Calculated properties

Experiment gives NbN (hexagonal) a density of 8.43 g/cm³. With GGA-PBEsol, we obtain for NbN in P-62m a density of 7.89 g/cm³, an energy above competing phases of 5 meV/atom and a states at Fermi level of 0.15 per eV per atom.
With r2SCAN+rVV10, we obtain for Ni2CaSr3 in C2/m a density of 3.39 g/cm³.
Calculations on Zr72Ni22Mo6 glass (at.%) with r²SCAN (remark: a learned potential made the glass) yield a density of 7.056 g/cm³, a mean coordination of 12.387, a mean bond length of 3.053 Å and a formation energy of -0.079 eV/atom.
With r²SCAN, we obtain for MoWBeZnN4 in R3m a density of 9.08 g/cm³, an energy above competing phases of 67 meV/atom and a cohesive energy of 5.38 eV/atom.
Calculations on MgCa2 in Fddd with r²SCAN yield a density of 1.58 g/cm³, a cohesive energy of 1.99 eV/atom and a states at Fermi level of 0.931 per eV per atom.
Calculations on half-Heusler FeTiSb with r²SCAN yield a density of 6.93 g/cm³, an energy above competing phases of 21 meV/atom, a cohesive energy of 4.31 eV/atom and a states at Fermi level of 0.40 per eV per atom.
With r2SCAN+rVV10, we obtain for Ag2SiSeS2 in Cmc2_1 a density of 4.84 g/cm³, an energy above competing phases of 45 meV/atom and a cohesive energy of 3.73 eV/atom.
With r²SCAN, we obtain for Pd2Ni in Immm a density of 10.99 g/cm³.
With GGA-PBEsol, we obtain for FeY3Sb in Pm-3m a density of 5.857 g/cm³, a lattice constant a of 5.013 Å and a mean distance from the Y site to its first shell of neighbours of 2.506 Å.
Calculations on Sr16Ge15TaO48 in Fm-3m with r2SCANh yield a density of 6.42 g/cm³ and an energy above competing phases of 78 meV/atom.
Calculations on Al3Ga4PAs6 in R3m with r²SCAN yield a density of 4.439 g/cm³, a mean distance to the nearest neighbour of 2.434 Å, a lattice constant a of 3.990 Å, a lattice constant c of 68.41 Å and a mean distance from the Ga site to its 4 nearest neighbours of 2.445 Å.
Calculations on Sn15Te78Se7 glass (at.%) with r2SCAN+rVV10 (remark: a learned potential made the glass) yield a density of 5.80 g/cm³.
Calculations on MnCu4Se4 in I-42m with r²SCAN yield a density of 5.95 g/cm³, an energy above competing phases of 21 meV/atom, a cohesive energy of 3.56 eV/atom and a states at Fermi level of 0.47 per eV per atom.
With r²SCAN, we obtain for Sn3PtO8 in P2/m a density of 7.97 g/cm³, an energy above competing phases of 13 meV/atom and a cohesive energy of 4.73 eV/atom.
With r²SCAN, we obtain for ThCo2Si2 in I4/mmm (no spin) a density of 8.74 g/cm³, a cohesive energy of 5.65 eV/atom and a states at Fermi level of 0.766 per eV per atom.
Calculations on Sn2Zn2Cu4Se7S in P1 with r²SCAN yield a density of 5.525 g/cm³, a mean distance to the nearest neighbour of 2.394 Å, a lattice constant a of 6.594 Å, a lattice constant b of 6.918 Å, a lattice constant c of 7.954 Å and a mean distance from S to its 4 nearest neighbours of 2.349 Å.